Computed values

Calculations on a (010) thin film of Al₂GaNiPd₂Hf₃ (t_film ≈ 12 Å, surface ∥ parent {10-10}_hex, Cu replacing the outermost Pd) with HSE12 yield an electron work function of 3.94 eV.
Calculations on MnCaSbO₆ (space group P3̄1c) (absolute temperature 300 K) with r2SCAN+U yield a median phonon group velocity (heat-carrying modes, minimum-κ direction) of 1.9 km/s and a median lifetime of heat-carrying phonons along the direction of lowest thermal conductivity of 11 ps.
With DFT (r2SCAN), we obtain for Nb₂SnF₁₁ (space group Ibam) a cell volume per atom of 15.3 A^3/atom.
Calculations on cubic LiZn(111)/rhombohedral B(101̄1) with r2SCAN+rVV10 with HSE06 band edges (remark: this method failed a lab check: a barrier's change between two metals on one substrate) yield an n-type SBH of 1.24 eV and a p-type SBH of 0.81 eV.
With DFT (r2SCAN), we obtain for Hf3Sn (space group I4/mmm) a calculated band gap of 0.00 eV.
Calculations on austenitic GaMnNi₂ with optB88-vdW yield a local spin moment on Ni of 0.36 Bohr magnetons and a local spin moment on Mn of 3.30 Bohr magnetons. Experimentally, it has an ordered moment of 0.24 μB (L2_1, for Ni, extrapolated to 0 K, polarised neutron scattering) and an ordered moment of 2.74 μB (L2_1, for Mn, extrapolated to 0 K, polarised neutron scattering).
With r2SCAN+U, we obtain for Li3V2(PO4)3 (space group P21/c) a formation energy from the elements of -2.60 eV per atom.
With r2SCAN shifted to the HSE06 gap, we obtain for MoPaK₂O₆ (space group I4/mmm) a calculated absorption edge offset above Eg of 0.41 eV, a direct absorption edge (α = 10 μm⁻¹) of 2.65 eV, a direct contribution to the absorption coefficient at 589 nm of 0.97 per μm and a maximum theoretical PV efficiency for a 0.5-micrometer-thick absorber (direct absorption only) of 16.7 %.
Calculations on SnCO₃ (tin(II) carbonate) (space group Pnma) with r2SCAN+rVV10 (remark: elastically unstable) yield a 11 component of the elastic stiffness tensor in Voigt notation of 36.2 GPa, a 12 component of the elastic stiffness tensor in Voigt notation of 1.4 GPa, a 13 component of the elastic stiffness tensor in Voigt notation of 9.8 GPa, a 22 component of the elastic stiffness tensor in Voigt notation of 109 GPa, a 23 component of the elastic stiffness tensor in Voigt notation of 19.3 GPa and a 33 component of the elastic stiffness tensor in Voigt notation of 34.4 GPa.
With DFT (r2SCAN), we obtain for WB₂ on an AlGaN₂(0001̄) substrate a specific interface energy γi of 1.23 J m-2.
Calculations on MnFeSbO6 (space group P42nm) (at 300 K) with r2SCAN+U yield a 100 × F_cubic/F_harmonic at classical thermal displacements of 13, a four-phonon percentage of the total scattering rate of heat-carrying phonons of 3 and a 100 × κC/(κP + κC) of 2.
Calculations on Ni₂HfYP₂ (space group P6₃/mmc) with DFT (r2SCAN) yield a number of 4d electrons per yttrium atom in filled states of 2.2, an yttrium 4d band centre (filled states only, Fermi level at zero) of -2.81 eV, a number of 5d electrons per hafnium atom in filled states of 3.1, a hafnium 5d band centre (filled states only, Fermi level at zero) of -3.06 eV, a number of 3d electrons per nickel atom in filled states of 8.9 and a nickel 3d band centre (filled states only, Fermi level at zero) of -2.48 eV.
With DFT (LDA), we obtain for Cu at the Pt position (CuPt) in Pt₃Ru₃MoTa (space group P6̄m2) (1 out of 9) a density of states within about 0.4 eV of the Fermi energy of 0.641 states/eV per atom.
With DFT (r2SCAN), we obtain for Pt₄Ba₂Ge₃Sb (space group P4̄m2) a bare conduction-electron plasma energy Ep of 4.11 eV, a lowest unscreened intraband plasma energy over electric-field directions of 2.26 eV, a lowest volume plasmon energy Ep of 12.53 eV, a plasmonic quality factor −ε1/ε2 at 633 nm of 0.24, a solar energy absorption of an opaque layer of 42 % and a fraction of daylight transmitted by a 10-nm-thick film of 31 %.
Calculations on ZnGa2SiP4 (space group I-42m) with B3LYP+SOC yield a calculated direct band gap of 2.829 eV.
Calculations on tetragonal Ba₄Sb₂O(001) with a cubic HfW₂(100) overlayer with r2SCAN+rVV10 (remark: this method failed a lab check: work of separation) yield a work of separation (WoS) of 2.05 J m-2.